Calculated properties

HSE06 gives Na6CrH8 (Fm-3m) a computed band gap of 0.0 eV.
HSE06 predicts that C6H8N2 (P21/c) has a computed band gap of 4.0 eV.
r²SCAN gives Zr4SnC3 (P63/mmc) a computed band gap of 0.0 eV.
GW (G₀W₀@r2SCAN) predicts that HgGaCl4 (P-1) (+2.4% uniaxial strain along [100]) has a computed band gap of 5.2 eV.